Computed values

CuAu-ordered In<sub>0.5</sub>Ga<sub>0.5</sub>P (P-4m2), +1% axial strain in the [001] direction | GFN1-xTB (tight binding) | E<sub>strained</sub> − E<sub>unstrained</sub> 0.468 meV atom⁻¹ | uniaxial stress (tension positive) 0.629 GPa
ordered Mg<sub>0.5</sub>Zn<sub>0.5</sub>Se (R3m), +1.5% equibiaxial strain in (0001) | PBEsol | E<sub>strained</sub> − E<sub>unstrained</sub> 3.208 meV atom⁻¹ | mean in-plane normal stress in the tension-positive convention 1.460 GPa
InSnO<sub>3</sub> (P-31m), -0.8% equibiaxial strain in (0001) | PET-OMat-S (machine-learned potential) | E<sub>strained</sub> − E<sub>unstrained</sub> 1.081 meV atom⁻¹ | mean in-plane normal stress in the tension-positive convention -1.225 GPa
In<sub>3</sub>GaAs<sub>3</sub>Sb (Pm), +0.75% axial strain in the [001] direction | PBEsol | E<sub>strained</sub> − E<sub>unstrained</sub> 0.365 meV atom⁻¹ | uniaxial stress (tension positive) 0.552 GPa
thortveitite-type In<sub>2</sub>Ge<sub>2</sub>O<sub>7</sub>, +1.5% equibiaxial strain in (001) | vdW-DF | E<sub>strained</sub> − E<sub>unstrained</sub> 2.856 meV atom⁻¹ | mean in-plane normal stress in the tension-positive convention 2.160 GPa
Zr<sub>5</sub>Si<sub>4</sub> (R-3m), +1.5% equibiaxial strain in (0001) | r2SCAN (remark: doubtful) | E<sub>strained</sub> − E<sub>unstrained</sub> 2.899 meV atom⁻¹
Y<sub>6</sub>Ag<sub>4</sub>AlGa (C2/m), +0.8% equibiaxial strain in (010) | PET-MAD-S 1.6 (machine-learned potential) | E<sub>strained</sub> − E<sub>unstrained</sub> 1.081 meV atom⁻¹ | mean in-plane normal stress in the tension-positive convention 0.932 GPa
ZrGeO<sub>4</sub> (Cmmm), +1.5% equibiaxial strain in (001) | MACE-MPA-0 (machine-learned potential) | E<sub>strained</sub> − E<sub>unstrained</sub> 4.828 meV atom⁻¹ | mean in-plane normal stress in the tension-positive convention 4.392 GPa
lithium niobate-type ZnGeO<sub>3</sub>, ε = +2% along [11-20], all other strain components zero | rigid-ion Morse (force field) | E<sub>strained</sub> − E<sub>unstrained</sub> 4.792 meV atom⁻¹ | uniaxial stress (tension positive) 7.866 GPa
TaAsP (P2/c), -1.6% axial strain in the [010] direction | r2SCAN | E<sub>strained</sub> − E<sub>unstrained</sub> 3.535 meV atom⁻¹ | uniaxial stress (tension positive) -4.121 GPa
RbMgAgTe<sub>2</sub> (I-4m2), -1% axial strain in the [001] direction | PBEsol | E<sub>strained</sub> − E<sub>unstrained</sub> 0.300 meV atom⁻¹ | uniaxial stress (tension positive) -0.315 GPa
c-BN, +2.4% axial strain in the [001] direction | r2SCAN | E<sub>strained</sub> − E<sub>unstrained</sub> 8.011 meV atom⁻¹ | uniaxial stress (tension positive) 18.28 GPa
YRu<sub>2</sub>GeSi (I4mm), +3% equibiaxial strain in (001) | PET-OMat-S (machine-learned potential) | E<sub>strained</sub> − E<sub>unstrained</sub> 23.03 meV atom⁻¹ | mean in-plane normal stress in the tension-positive convention 7.091 GPa
Al<sub>2</sub>O<sub>3</sub> (R3m), ε<sub>biax</sub> = +3% in the (0001) plane, all other strains zero | vdW-DF3-opt2 | E<sub>strained</sub> − E<sub>unstrained</sub> 28.36 meV atom⁻¹ | mean in-plane normal stress in the tension-positive convention 15.37 GPa
ordered Mg<sub>0.5</sub>Zn<sub>0.5</sub>S (R3m), -1.5% equibiaxial strain in (0001) | AM05 | E<sub>strained</sub> − E<sub>unstrained</sub> 3.935 meV atom⁻¹ | mean in-plane normal stress in the tension-positive convention -1.931 GPa
Mg<sub>2</sub>Zn<sub>4</sub>Se<sub>5</sub>Te (Cm), +2% equibiaxial strain in (100) | PET-OMAD-S (machine-learned potential) | E<sub>strained</sub> − E<sub>unstrained</sub> 6.011 meV atom⁻¹ | mean in-plane normal stress in the tension-positive convention 1.906 GPa
Mg<sub>2</sub>CdO<sub>3</sub> (P-3m1), ε<sub>biax</sub> = +1.6% in the (10-10) plane, all other strains zero | PET-MAD-S 1.6 (machine-learned potential) | E<sub>strained</sub> − E<sub>unstrained</sub> 5.974 meV atom⁻¹ | mean in-plane normal stress in the tension-positive convention 5.488 GPa
BaSr<sub>2</sub>RuSb<sub>2</sub>O<sub>6</sub> (P3m1), +2% equibiaxial strain in (0001) | PET-MAD-S 1.6 (machine-learned potential) | E<sub>strained</sub> − E<sub>unstrained</sub> 6.498 meV atom⁻¹ | mean in-plane normal stress in the tension-positive convention 3.120 GPa
HfTiS<sub>3</sub>Se (Pm), +0.5% equibiaxial strain in (100) | rev-vdW-DF2 | E<sub>strained</sub> − E<sub>unstrained</sub> 0.374 meV atom⁻¹ | mean in-plane normal stress in the tension-positive convention 0.761 GPa
CdAlGaSe<sub>3</sub>Te (P1), -1.5% equibiaxial strain in (100) | r2SCAN | E<sub>strained</sub> − E<sub>unstrained</sub> 2.868 meV atom⁻¹ | mean in-plane normal stress in the tension-positive convention -1.110 GPa
MgCdZn<sub>2</sub>S<sub>4</sub> (R3m), -1.2% axial strain in the [11-20] direction | LDA | E<sub>strained</sub> − E<sub>unstrained</sub> 0.622 meV atom⁻¹ | uniaxial stress (tension positive) -0.803 GPa
Mo<sub>4</sub>AuGeC<sub>2</sub> (P-6m2), -1.6% axial strain in the [11-20] direction | PET-OMAD-S (machine-learned potential) | E<sub>strained</sub> − E<sub>unstrained</sub> 2.324 meV atom⁻¹ | uniaxial stress (tension positive) -3.370 GPa
Al2BP3 (I-4m2), +4.5% shear strain between [001] and [110] | PET-OMat-S (machine-learned potential) | E<sub>strained</sub> − E<sub>unstrained</sub> 7.790 meV atom⁻¹ | shear stress 3.111 GPa
MgHgPb<sub>2</sub>As<sub>4</sub> (I-4), ε<sub>biax</sub> = +1% in the (001) plane, all other strains zero | MACE-MPA-0+D3(BJ) (machine-learned potential) | E<sub>strained</sub> − E<sub>unstrained</sub> 1.812 meV atom⁻¹ | mean in-plane normal stress in the tension-positive convention 0.963 GPa
ZnSe (P6<sub>3</sub>mc), -1.6% axial strain in the [11-20] direction | Stillinger-Weber (force field) | E<sub>strained</sub> − E<sub>unstrained</sub> 1.292 meV atom⁻¹ | uniaxial stress (tension positive) -1.131 GPa
ZnInAsSe (R3m), +1% biaxial strain in the (0001) plane | TM | E<sub>strained</sub> − E<sub>unstrained</sub> 1.374 meV atom⁻¹ | mean in-plane normal stress in the tension-positive convention 1.040 GPa
CsPbTlCl<sub>6</sub> (P312), +1% equibiaxial strain in (11-20) | mBEEF | E<sub>strained</sub> − E<sub>unstrained</sub> 0.103 meV atom⁻¹ | mean in-plane normal stress in the tension-positive convention 0.100 GPa
BaZrPd2Sb2 (P-3m1), -1.5% biaxial strain in the (0001) plane | MACE-MPA-0 (machine-learned potential) | E<sub>strained</sub> − E<sub>unstrained</sub> 5.129 meV atom⁻¹ | mean in-plane normal stress in the tension-positive convention -2.220 GPa
Fe<sub>14</sub>CoCd (Cmmm), +1.2% equibiaxial strain in (001) | PBEsol (remark: doubtful) | E<sub>strained</sub> − E<sub>unstrained</sub> 3.144 meV atom⁻¹
B20 MnGe, -2% equibiaxial strain in (111) | SevenNet-0 (machine-learned potential) | E<sub>strained</sub> − E<sub>unstrained</sub> 5.989 meV atom⁻¹ | mean in-plane normal stress in the tension-positive convention -3.627 GPa
Ba3SrTa2O9 (P-3m1), +1.2% biaxial strain in the (10-10) plane | PET-OMat-S (machine-learned potential) | E<sub>strained</sub> − E<sub>unstrained</sub> 2.229 meV atom⁻¹ | mean in-plane normal stress in the tension-positive convention 1.811 GPa
AgTlGeF<sub>6</sub> (P312), ε<sub>biax</sub> = -4.5% in the (0001) plane, all other strains zero | r2SCAN (remark: doubtful: two programs disagree under PBEsol) | E<sub>strained</sub> − E<sub>unstrained</sub> 26.02 meV atom⁻¹